First-principles data

LaMgAuGa2 (space group #44) by DFT (r2SCAN) -> bulk modulus 78 GPa
Ba (space group Im-3m) by DFT (LDA) -> bulk modulus 10 GPa [experiment: bulk modulus = 9.81 GPa]
SrB2O3(OH)2 (space group P2/c) by r²SCAN+rVV10 -> bulk modulus 105 GPa
Mg8SeTe7 (space group #25) by DFT (r2SCAN) -> bulk modulus 39 GPa
BaMgGa (space group #129) by DFT-PBEsol -> bulk modulus 26 GPa
ZrTiAl6 (space group P4/nmm), 2 + 2 superlattice by EAM (force field) -> bulk modulus 64 GPa
Bi2Cu3O8 (space group P21/c) by DFT (r2SCAN) -> bulk modulus 84 GPa
Pd8GaSi2 (space group #12) by DFT (r2SCAN) -> bulk modulus 167 GPa
Mg2TeSe (space group #123) by DFT (r2SCAN) -> bulk modulus 57 GPa
SrCu2 (space group #141) by DFT (r2SCAN) -> bulk modulus 52 GPa
BiRhGeO6 (space group #163) by DFT (r2SCAN) -> bulk modulus 132 GPa
Ti3Co8Al (space group #156) by MACE-MPA-0 (machine-learned potential) -> bulk modulus 182 GPa
ZnIn2Te2S2 (space group #1) by r²SCAN+rVV10 -> bulk modulus 37 GPa
RhPt2 (space group #71) by DFT (r2SCAN) -> bulk modulus 247 GPa
manganese tantalate (space group #60) by r²SCAN+U -> bulk modulus 153 GPa
Ba2O(SeO4) (space group #12) by DFT (r2SCAN) -> bulk modulus 33 GPa